{"compound": "orthorhombic TbNiGe3", "space_group": "Cmmm", "method": "DFT (r2SCAN)", "ΔH_f [eV/atom]": -0.62}
{"compound": "rhombohedral CuPbH6", "space_group": "R-3m", "method": "PET-OMat-S (machine-learned potential)", "ΔH_f [eV/atom]": 0.45}